crystal	space group	case	functional	result
NiIr2Sn4	R-3m	-	r2SCAN	shear modulus 51.0 GPa; Young's modulus 136 GPa; Poisson ratio 0.33; density 11 g/cm³; hydrostatic bulk modulus 134 GPa; universal anisotropy index 0.73
SrAu2O4	I41/a	Au on Sr's site, in equilibrium with the phases into which the crystal would decompose	r²SCAN with HSE06 band edges	formation energy with Fermi level at valence band top (charge 0) 3.64 eV; formation energy with Fermi level at valence band top (charge -1) 5.64 eV
GaFe4Ti	#216	-	r2SCAN	unscreened plasma energy of free electrons 3.42 eV; lowest plasmon 16.30 eV; sunlight absorbed by an opaque piece 39 %; daylight through a 10 nm film 19 %; mean interband ε2 from 800 to 2500 nm 51
CdAgRbTeSe	#62	temperature: 300	Boltzmann equation in PET-MAD, on a structure that the potential relaxed and DFT didn't	mean lattice thermal conductivity at 300 K by the Boltzmann equation in a learned potential 0.46 W/(m K); lattice thermal conductivity in its best direction at 300 K by the Boltzmann equation in a learned potential 0.56 W/(m K); lattice thermal conductivity in its worst direction at 300 K by the Boltzmann equation in a learned potential 0.40 W/(m K); ratio of the best direction's lattice thermal conductivity to the worst's at 300 K by the Boltzmann equation in a learned potential 1.41; mean lattice thermal conductivity with one isotope of each element at 300 K by the Boltzmann equation in a learned potential 0.46 W/(m K); mean width of the phonons, as a share of their frequency, at 300 K by the Boltzmann equation in a learned potential 6.81 %